Q: What does HSE06 give for the Si_Zr–Sr_Zr complex in monoclinic zirconium oxide in #14 (remark: the host may rearrange around Si_Zr–Sr_Zr(0); a level of Si_Zr–Sr_Zr may be missing)?
A: The metastable transition level above valence band (0/-1) is 1.86 eV and the metastable transition level below conduction band (0/-1) is 3.35 eV.

Q: What does HSE06 give for Cuᵢ in α-quartz silicon dioxide in #154 (remark: the host may rearrange around Cu_i(-1))?
A: The metastable transition level above valence band (0/-1) is 5.24 eV and the metastable transition level below conduction band (0/-1) is 2.54 eV.

Q: What does HSE06 give for the S_O–Zr_Ga complex in monoclinic gallia?
A: The metastable transition level above valence band (+4/+3) is 0.46 eV, the metastable transition level below conduction band (+4/+3) is 3.72 eV, the metastable transition level above valence band (+3/+2) is 1.80 eV, the metastable transition level below conduction band (+3/+2) is 2.39 eV, the metastable transition level above valence band (+2/+1) is 0.79 eV and the metastable transition level below conduction band (+2/+1) is 3.40 eV.

Q: What does r²SCAN give for the C_Si–Mg_Si complex in beta-silicon nitride (remark: some electrons of C_Si–Mg_Si(-4) may be the host's own; C_Si–Mg_Si(-4) may not be converged)?
A: The metastable transition level above valence band (-3/-4) is 4.37 eV.

Q: What does r²SCAN give for the As_N–Beᵢ complex in alpha-gallium(III) nitride (remark: the host may rearrange around As_N–Be_i(0))?
A: The metastable transition level above valence band (+1/0) is 2.22 eV.

Task: estimate the HSE06 result for the Al_Zn–Cl_Se complex in sphalerite zinc(II) selenide (remark: the host may rearrange around Al_Zn–Cl_Se(0)).
Answer: metastable transition level above valence band (+1/0) 1.73 eV and metastable transition level below conduction band (+1/0) 0.69 eV

Q: What does HSE06 give for the Cl_S–Hᵢ complex in 2H-tungsten disulphide?
A: The metastable transition level above valence band (+2/+1) is 0.56 eV, the metastable transition level below conduction band (+2/+1) is 0.95 eV and the metastable transition level below conduction band (+1/0) is 1.29 eV.

Q: What does HSE06 give for the Si_Hf–Hᵢ complex in hafnium orthosilicate (HfSiO₄) in #141 (remark: some electrons of Si_Hf–H_i(-3) may be the host's own)?
A: The metastable transition level above valence band (-2/-3) is 6.31 eV and the metastable transition level below conduction band (-2/-3) is 0.93 eV.

Task: estimate the r²SCAN result for Y on La's site next to a vacancy of O in hexagonal La2O3 in P-3m1.
Answer: metastable transition level above valence band (0/-1) 4.29 eV and metastable transition level above valence band (-1/-2) 4.31 eV

Q: What does r²SCAN give for Al on Si's site next to N on O's site in ZrSiO4 in I41/amd (remark: Al_Si–N_O(+6) has rearranged away from the named sites; Al_Si–N_O(+6) may not be converged)?
A: The metastable transition level above valence band (+6/+5) is 0.68 eV.

Task: estimate the r²SCAN result for the Si_Hf–Fᵢ complex in monoclinic hafnium dioxide (remark: some electrons of Si_Hf–F_i(-3) may be the host's own; Si_Hf–F_i can rearrange into a lower defect).
Answer: metastable transition level above valence band (-2/-3) 4.40 eV

Q: What does HSE06 give for C on O's site next to F on O's site in bixbyite In2O3 in Ia-3?
A: The metastable transition level above valence band (+4/+3) is 1.48 eV, the metastable transition level below conduction band (+4/+3) is 1.13 eV, the metastable transition level above valence band (+3/+2) is 2.58 eV, the metastable transition level below conduction band (+3/+2) is 0.02 eV, the metastable transition level above valence band (+2/+1) is 2.24 eV and the metastable transition level below conduction band (+2/+1) is 0.36 eV.

Task: estimate the HSE06 result for the C_Al–Y_Al complex in alpha-aluminium oxide.
Answer: metastable transition level above valence band (-1/-2) 6.18 eV and metastable transition level below conduction band (-1/-2) 1.93 eV

Q: What does HSE06 give for the F_O–Ga_Hf complex in ordered Hf₀.₅Zr₀.₅O₂ in #7 (alloy in an ordered configuration)?
A: The metastable transition level above valence band (0/-1) is 5.19 eV and the metastable transition level below conduction band (0/-1) is 0.39 eV.

Q: What does r²SCAN give for V_N in disilicon dinitride oxide (Si₂N₂O) in #36 (remark: v_N(+3) can rearrange into a lower defect; v_N can rearrange into a lower defect)?
A: The metastable transition level above valence band (+3/+2) is 0.02 eV.

Task: estimate the PBE0 result for the Al_Zn–N_O complex in IGZO (InGaZnO₄) in #10 (alloy in an ordered configuration).
Answer: metastable transition level above valence band (+2/+1) 0.90 eV

Task: estimate the HSE06 result for the Fᵢ–Oᵢ complex in 4H-silicon carbide.
Answer: metastable transition level above valence band (+1/0) 1.49 eV, metastable transition level below conduction band (+1/0) 1.65 eV, metastable transition level above valence band (0/-1) 0.71 eV and metastable transition level below conduction band (0/-1) 2.43 eV

Q: What does HSE06 give for the V_O–Hᵢ complex in bixbyite yttrium(III) oxide?
A: The metastable transition level above valence band (+3/+2) is 2.80 eV and the metastable transition level below conduction band (+3/+2) is 2.85 eV.

Task: estimate the HSE06 result for Si on B's site in BN in F-43m.
Answer: metastable transition level above valence band (+1/0) 5.76 eV, metastable transition level below conduction band (+1/0) 0.03 eV, metastable transition level above valence band (0/-1) 5.70 eV and metastable transition level below conduction band (0/-1) 0.09 eV

Q: What does r²SCAN give for the Cl_S–V_Zn complex in sphalerite (zinc(II) sulfide)?
A: The metastable transition level above valence band (0/-1) is 0.28 eV.

Task: estimate the HSE06 result for the C_N–Li_Al complex in wurtzite aluminum nitride in #186 (remark: C_N–Li_Al(+2) has rearranged away from the named sites; C_N–Li_Al can rearrange into a lower defect).
Answer: metastable transition level above valence band (+2/+1) 2.27 eV and metastable transition level below conduction band (+2/+1) 3.33 eV

Q: What does r²SCAN give for the F_S–Hᵢ complex in molybdenite (molybdenum(IV) sulfide) in #194?
A: The metastable transition level above valence band (+2/+1) is 0.22 eV.

Task: estimate the HSE06 result for the C_P–C_P complex in zinc-blende indium(III) phosphide in #216.
Answer: metastable transition level above valence band (+2/+1) 0.99 eV and metastable transition level below conduction band (+2/+1) 0.36 eV

Q: What does HSE06 give for the V_O–V_O complex in argutite (germanium oxide)?
A: The metastable transition level above valence band (+3/+2) is 0.64 eV and the metastable transition level below conduction band (+3/+2) is 3.09 eV.